DFT results

| crystal | space group | case | method | result |
|---|---|---|---|---|
| half-Heusler ZrPdSn | - | hole carriers | HSE06 + spin-orbit coupling | Seebeck coefficient at 300 K (doping 1e+18 per cm³) 555 μV/K; Seebeck coefficient at 300 K (doping 1e+19 per cm³) 358 μV/K; Seebeck coefficient at 300 K (doping 1e+20 per cm³) 176 μV/K; Seebeck coefficient at 300 K (doping 1e+21 per cm³) 56 μV/K |
| La2 O5 Sn1 | Pbam, #55 | hole carriers | HSE06 + spin-orbit coupling | Seebeck coefficient at 300 K (doping 1e+18 per cm³) 645 μV/K; Seebeck coefficient at 300 K (doping 1e+19 per cm³) 447 μV/K; Seebeck coefficient at 300 K (doping 1e+20 per cm³) 253 μV/K; Seebeck coefficient at 300 K (doping 1e+21 per cm³) 90 μV/K |
| SrLaAgSe2S | Cmcm | electrons | r2SCAN + spin-orbit coupling | Seebeck coefficient at 300 K (doping 1e+18 per cm³) -474 μV/K; Seebeck coefficient at 300 K (doping 1e+19 per cm³) -279 μV/K; Seebeck coefficient at 300 K (doping 1e+20 per cm³) -112 μV/K; Seebeck coefficient at 300 K (doping 1e+21 per cm³) -30 μV/K |
| NaLiY2F8 | Cmcm | electrons | HSE06 + spin-orbit coupling | Seebeck coefficient at 300 K (doping 1e+18 per cm³) -433 μV/K; Seebeck coefficient at 300 K (doping 1e+19 per cm³) -240 μV/K; Seebeck coefficient at 300 K (doping 1e+20 per cm³) -84 μV/K |